Al2F3H3 (space group #1) / DD-r²SCANH / excess of the smallest direct bandgap over the fundamental bandgap at the DD-r2SCANH level: 0.00 eV
ZnBe2Te3 (space group Cc) / DD-r²SCANH with spin-orbit coupling / excess of the smallest direct bandgap over the fundamental bandgap at the DD-r2SCANH level: 0.51 eV
alpha′-P4Se3 / DD-r²SCANH with spin-orbit coupling / excess of the smallest direct bandgap over the fundamental bandgap at the DD-r2SCANH level: 0.00 eV
Cu2MgS4Si (space group #121) / DD-r²SCANH with spin-orbit coupling / excess of the smallest direct bandgap over the fundamental bandgap at the DD-r2SCANH level: 0.00 eV
alpha-HfSe3Sr / DD-r²SCANH with spin-orbit coupling / excess of the smallest direct bandgap over the fundamental bandgap at the DD-r2SCANH level: 0.00 eV
Sr6SnO8 (space group Fm-3m) / DD-r²SCANH with spin-orbit coupling / excess of the smallest direct bandgap over the fundamental bandgap at the DD-r2SCANH level: 0.06 eV
P11Tl3 (space group #60) / DD-r²SCANH with spin-orbit coupling / excess of the smallest direct bandgap over the fundamental bandgap at the DD-r2SCANH level: 0.18 eV
C3N6Pr2 (space group #12) / DD-r²SCANH (remark: 4f levels left out) / excess of the smallest direct bandgap over the fundamental bandgap at the DD-r2SCANH level: 0.12 eV
B2Ba3FLiNb2O11 (space group #38) / DD-r²SCANH with spin-orbit coupling / excess of the smallest direct bandgap over the fundamental bandgap at the DD-r2SCANH level: 0.05 eV
O4SiZn2 phase II / DD-r²SCANH with spin-orbit coupling / excess of the smallest direct bandgap over the fundamental bandgap at the DD-r2SCANH level: 0.06 eV
zircon-type LuO4V / DD-r²SCANH with spin-orbit coupling / excess of the smallest direct bandgap over the fundamental bandgap at the DD-r2SCANH level: 0.00 eV